First-principles data

crystal & space group & system & method & result \\
\hline
ZrVSi & #129 & (100) surface, ZrVSi termination above ZrVSi & r2SCAN & m$_{loc}$ of the uppermost V sites 1.46 μ_B \\
Gd$_6$BiO$_{12}$ & #148 & (21$\bar{3}$4) surface, GdO$_3$ termination above Gd$_4$BiO$_6$ & r2SCAN & m$_{loc}$ of the uppermost Gd sites 6.76 μ_B \\
Li(O$_2$)$_4$ & #166 & (11$\bar{2}$0) surface, half a layer of O termination above LiO$_4$ & r2SCAN+rVV10 & m$_{loc}$ of the uppermost O sites 0.53 μ_B \\
beta-MnB$_4$O$_7$ & - & (110) surface, B termination above O & r2SCAN+U & m$_{loc}$ of the uppermost Mn sites 4.19 μ_B \\